Computed values

compound  space group  system  theory  remark  result
a-Si₀.₄₅Al₀.₄₂Hf₀.₁₃O₁.₇₉  -  -  r2SCAN+rVV10  a learned potential made the glass; this method failed its lab check; its conductivities tend to be low  k_AF (T = 300 K) 0.854 W/m·K; thermal diffusivity D at T = 300 K 0.415 mm²/s
LiPdH₂F₈  P-1, no. 2  -  r2SCAN+rVV10  -  N_v at 300 K 8.3e+20 per cm³; energy offset ΔE to the next same-spin valence band 0.23 eV; separation of the valence-band edges of the two spin channels 0.21 eV
AgAsF₄  P4/mmm, no. 123  -  r²SCAN  -  frequency of the lowest Γ-point optical mode (negative values denote imaginary frequencies) -295.0 cm-1; mean electronic dielectric constant ε_∞ 3.684; long-wavelength index of refraction (isotropic average) 1.919
Mo₂Si₃C₅  R3m, no. 160  -  optB88-vdW  doubtful: it includes the strain energy of another functional's geometry  E_form 0.1 eV/atom
W2NiPt  Pmmm  -  PBEsol+DMFT  -  maximum dynamically screened moment of a d shell in the paramagnetic state 0.123 μB; maximum instantaneous local moment of a d shell 1.061 μB; quasiparticle mass enhancement 1.159
Ag₂InGaTe₄  I-4, no. 82  antisite In on the Ga sublattice, Δμ at the growth limit of lowest defect ΔH_f  r2SCAN+rVV10 with HSE06 band edges  -  energy of defect formation with the Fermi level at the gap centre 0.04 eV
Na₂CaSnSTe₃  Cm, no. 8  (100) in-plane biaxial strain of +3%  r²SCAN  -  unit cell dimension b 9.843 Å; length of lattice vector c 8.260 Å; D_calc 3.352 g/cm^3; avg. NN distance r_NN 2.685 Å; shortest center-to-vertex distance in the S coordination polyhedron 2.446 Å; maximum distance from S to its first-shell neighbors 2.784 Å
KIrH2Cl8  P-1  -  r2SCAN+rVV10  -  atomization energy per atom with SOC 2.80 eV/atom
CaTa electrode on a-ZrO₂  -  -  r²SCAN  a learned potential made the glass  work function of the separated electrode 2.958 eV; W_sep (unrelaxed) 3.419 J m-2
Sr2Rh5B4  Fmmm  (133) surface  r²SCAN  -  work function 3.4 eV
Zr2S2IBr  Pmm2  -  r2SCAN+rVV10  -  Fermi-level density of states g(E_F) in the presence of SOC 0.36 per eV per atom
Y₈SbTe₄Se₃  R-3m, no. 166  -  r2SCAN+rVV10  -  electric field gradient V_zz at Sb -0.60 ×10²¹ V/m²; asymmetry parameter η of the Sb EFG tensor 0.00; Sb quadrupolar coupling magnitude 7.84 MHz; position of the highest-frequency peak in the antimony NQR spectrum 2.35 MHz; electric field gradient V_zz at Se 1.24 ×10²¹ V/m²; asymmetry parameter η of the Se EFG tensor 0.60